Computed values

MnWO3F2 (space group Cmcm, orthorhombic) by r2SCAN+U and HSE06 -> static dielectric constant 14.1
AlTaO$_4$ (aluminum tantalum oxide) (space group I4$_1$md) by r2SCAN -> static dielectric constant 29.5
BaCaMnTe3 (space group Cmcm) by r2SCAN+rVV10 and PBEsol+U -> static dielectric constant 12.7
BaGaAlSe4 (space group P4/nbm) by r2SCAN and r2SCAN+rVV10 -> static dielectric constant 8.6